At the rVV10 level, CoC2N2S2 [C2/m] (remark: other calculations of this phase find no net moment) shows a magnetic moment of 1.00 μB per formula unit.